DFT results

crystal	symmetry	case	method	result	expt.
Ge2 Ta1 Ti1(010)	Amm2, No. 38	t$_{film}$ = 4.5 Å	DFT (PBEsol)	mean distance to the nearest neighbour 2.590 Å; distance between the film's outermost nuclei 2.787 Å; shortest distance between two atoms 2.499 Å	-
AlB2-type MgB$_2$	P6/mmm, No. 191	5 GPa	DFT (PBEsol)	resistivity times mean free path, ρλ (in the basal plane) 8.137 10⁻¹⁶ Ω m²; resistivity times mean free path, ρλ (along c) 10.18 10⁻¹⁶ Ω m²	-
PbO	P213	-	r2SCAN+rVV10	density 9.76 g/cm³; energy above competing phases 52 meV/atom; cohesive energy 4.19 eV/atom	PbO (phase not stated): cohesive energy = 3.428 eV per atom (standard enthalpy of atomisation at 298 K); PbO (red, tetragonal, P4/nmm): density = 9.27 g/cm³ (high purity, occluded air removed in vacuo)
ordered Zr$_{0.5}$Hf$_{0.5}$O$_2$	Pnc2, No. 30	-	hybrid DFT (HSE06)	computed band gap 6.2 eV	-
Ca9Ge	P-31m	-	DFT (r2SCAN)	volume 41 Å³ per atom	-
MnBe2	Fd-3m	-	DFT (r2SCAN)	shear modulus 156.3 GPa; Young's modulus 315 GPa	-
Cu1 La1 P1	P6$_3$/mmc, No. 194	-	DFT (r2SCAN)	shear modulus 68 GPa; Young's modulus 166 GPa	-
As1 Nb3 P2	Cm, No. 8	Cm chemical order, 42% hetero-pairs	DFT (PBEsol)	formation energy -1.0 eV per atom	-
H|Si1Ge1|H at +1% strain with 24.5×10¹² holes per cm²	-	-	Quantum ESPRESSO (PBE, charged gate)	Stark shift of the gap -31 meV	-
Ni1 Pt1 Sc4	P2$_1$/m, No. 11	-	DFT (r2SCAN)	density 6.15 g/cm³; energy above competing phases 4 meV/atom; cohesive energy 5.10 eV/atom; states at Fermi level 0.98 per eV per atom	-
Al1 Rh3 Y1	Pm-3m, No. 221	-	PET-OMAD-S (machine-learned potential)	lowest optical phonon at the zone centre (negative if imaginary) -103.2 cm⁻¹	-
Al2 As3 Ga1	I-4m2, No. 119	-	DFT (PBE)	lowest optical phonon at the zone centre (negative if imaginary) 80.77 cm⁻¹	-